Calculated properties

Q: What does r²SCAN with spin–orbit coupling give for electrons as charge carriers in alpha-trilithium borate?
A: The S at carrier concentration 1e+18 cm⁻³ and T = 600 K is -543 μV K⁻¹, the S at carrier concentration 1e+19 cm⁻³ and T = 600 K is -347 μV K⁻¹ and the S at carrier concentration 1e+20 cm⁻³ and T = 600 K is -164 μV K⁻¹.

Q: What does r²SCAN give for Ag3Bi3GeS8 [R-3m]?
A: The electron effective mass is 0.81 m₀.

Task: estimate the r²SCAN+D3(BJ) result for Ru3WO8 [Immm].
Answer: enthalpy of formation -1.48 eV/atom

Task: estimate the r²SCAN+rVV10 result for a-Zr0.51Bi0.3Ti0.19O1.85 (remark: a learned potential made the glass; this method failed its lab check; its conductivities tend to be low).
Answer: Allen–Feldman κ at 600 K 0.933 W/m·K

Task: estimate the HSE result for GaAl2P3 (1 0 1) [Cc] (terminated by GaAl2P3 over GaAl2P3, from the bulk band edges).
Answer: CBM depth below vacuum 3.79 eV

Q: What does r²SCAN with HSE06 band edges give for Mg on the Zn site in MgCd2ZnO4 [Imma] (under the most favorable growth conditions for the defect) (remark: Its formation energy is below zero at every Fermi level, so either the crystal takes up this defect in bulk, or a competing phase that would limit it isn't listed)?
A: The ΔEf(q = +2) with the Fermi energy at the VBM is 0.71 eV and the ΔEf(q = 0) with the Fermi energy at the VBM is -0.22 eV.

Task: estimate the r²SCAN result for CaMg14ZnO16 [P4/mmm].
Answer: shear modulus G 123 GPa, tensile modulus 295 GPa, Poisson's ratio 0.20, crystal density 3.77 g/cc, bulk modulus 162 GPa and universal anisotropy factor AU 0.14

Q: What does r²SCAN give for MgGaAlO4 [P4122] (remark: signs depend on the cell's orientation)?
A: The piezoelectric stress constant (e14) is 0.00 C m⁻².

Task: estimate the r²SCAN result for Rh2AuAl [P4/mmm].
Answer: bare Drude plasma energy 5.87 eV, smallest principal Drude plasma energy ħω_p 4.23 eV, position of the lowest plasmon resonance 21.64 eV, −ε′/ε″ (633 nm) 0.16, solar absorptance of an opaque sample 36 % and daylight transmission at 10 nm thickness 23 %

Q: What does r²SCAN give for Ni2Pd [Immm] (remark: In frozen waves, with the same functional and other k-points, the mode nearest to the one at 249i cm⁻¹ lies at 106, so that frequency is doubtful)?
A: The % change in a per 1% change in cell volume is 0.32, the percent change in lattice parameter b per 1% change in volume is 0.35 and the Δc/c (%) per 1% ΔV/V is 0.34.

Task: estimate the TPSS result for SrMgZnSb2 [Cmc21].
Answer: theoretical bandgap energy 0.00 eV

Task: estimate the r²SCAN+rVV10 result for P-4m2 CdZnTe2(100) [zincblende (110)] on P-31m PbSb2O6(10-11).
Answer: work of separation W_sep 0.466 J m⁻², shortest film–substrate distance 2.19 Å and interfacial dipole energy -0.206 eV

Task: estimate the HSE result for the (01-12) face of Li2(BH4)(NH2) [R-3] (terminated by H (out of HN) over half a plane of H, H, N (out of HN) and LiH4, from the bulk band edges).
Answer: CBM depth below vacuum 1.23 eV

Task: estimate the r²SCAN+U result for FeAs3O9 [Cc].
Answer: antiferromagnetic ordering temperature 8.8 K, T_MFA 15 K, Curie–Weiss θ -17 K, spin wave (SW) bandwidth WSW 1.7 meV, spin-wave velocity vsw (maximum) 1.1 km/s and minimum spin-wave velocity 0.36 km/s

Q: What does r²SCAN give for Co8Ga [I4/mmm]?
A: The bare Drude plasma energy is 5.56 eV, the smallest principal Drude plasma energy ħω_p is 5.10 eV, the position of the lowest plasmon resonance is 13.09 eV, the −ε′/ε″ (633 nm) is 0.55, the solar absorptance of an opaque sample is 30 % and the daylight transmission at 10 nm thickness is 21 %.

Task: estimate the r²SCAN with HSE06 band edges result for a Zn-site vacancy in ZnGeAsP [Cc] (under the most favorable growth conditions for the defect) (remark: further charges may be stable).
Answer: formation energy (EF = Eg/2) 1.26 eV

Q: What does r²SCAN give for the (102) surface of Ca2AgFeO3Se [P4/nmm] (ending in half a plane of O over Fe, half a plane of O and Ca, from the bulk band edges)?
A: The surface ionisation energy is 4.44 eV.

Q: What does r²SCAN give for Y2ScCBi [P4/mmm]?
A: The Y-4d N(EF) per eV per Y atom is 0.72, the Sc-3d N(EF) per eV per Sc atom is 1.14, the C-2p N(EF) per eV per C atom is 0.095, the Bi-6s N(EF) per eV per Bi atom is 0.035 and the Bi-6p N(EF) per eV per Bi atom is 0.081.

Task: estimate the r²SCAN result for TiTaB2 (1 1 2) [Pmc21].
Answer: specific surface energy 3.36 J m⁻²

Task: estimate the r²SCAN result for the Ag3Sb/germanium(110) interface.
Answer: specific interfacial energy 0.61 J m⁻²

Q: What does r²SCAN give for Li10B14O25Cl2 [F23]?
A: The static k value is 8.1.

Task: estimate the AFQMC on cohesion (with the RPA's size correction) result for LN-type zinc tin trioxide.
Answer: E_coh (AFQMC) 4.42 eV/atom and correlation fraction of the cohesive energy (E_coh^corr/E_coh) 44.3 %

Task: estimate the r²SCAN+rVV10 result for Ca2Bi [P4/nmm].
Answer: Ca-3d N(EF) per eV per Ca atom 0.10, Bi-6s N(EF) per eV per Bi atom 0.008 and Bi-6p N(EF) per eV per Bi atom 0.049

Q: What does r²SCAN give for La3Rh6Sb2 [Im-3m]?
A: The EFG tensor eigenvalue Vzz for Sb is -25.2 ×10²¹ V/m², the quadrupole asymmetry parameter for antimony is 0.00, the Sb quadrupolar coupling constant CQ (absolute value) is 331 MHz and the highest pure quadrupole resonance frequency of antimony is 99.2 MHz.

Q: What does r²SCAN give for Zr8Sb [I4/mmm]?
A: The ρλ product along the least favorable axis is 17.9 ×10⁻¹⁶ Ω m².

Task: estimate the r²SCAN+rVV10 result for the Mössbauer signal from 119Sn nuclei in Tl2CeSnTe4 [P2/m].
Answer: isomer shift (IS) at the Sn site relative to CaSnO3 or SnO2 3.13 mm/s, QS(Sn) -0.31 mm/s, EFG tensor eigenvalue Vzz for Sn 3.67 ×10²¹ V/m² and quadrupole asymmetry parameter for tin 0.24

Task: estimate the HSE06+BSE result for SrMg2P2O8 [R-3] (keeping the BaMg2P2O8 lattice).
Answer: lowest direct exciton binding energy 0.838 eV and real part of the complex refractive index at 589 nm with excitonic effects 1.700

Q: What does r²SCAN give for MoCo3Ga2 [P4/mmm]?
A: The shear modulus G is 97.6 GPa, the tensile modulus is 246 GPa, the Poisson's ratio is 0.26, the crystal density is 9.32 g/cc, the bulk modulus is 172 GPa and the universal anisotropy factor AU is 1.1.

Task: estimate the rVV10 result for YClBr2 [C2/m] ((001) biaxial strain, ε = +0.75%).
Answer: strain energy Es 0.345 meV/atom and mean biaxial stress (tension positive) 0.276 GPa

Q: What does r²SCAN with HSE06 band edges give for Nb replacing Zr in tetragonal zirconium oxide?
A: The E(0/+) - E_VBM is 4.06 eV, the E(-/0) - E_VBM is 4.51 eV and the E_CBM - E(-/0) is 1.20 eV.

Q: What does r²SCAN+U, scaled to measurement give for Ca2HfO4 [Pbam]?
A: The Eem(Mn²⁺) from r²SCAN+U is 1.63 eV.

Q: What does r²SCAN give for YPd2Sn [Pnma]?
A: The ω_max(Γ) without LO-TO splitting is 230 1/cm and the wavenumber of the softest optical phonon is -28 1/cm.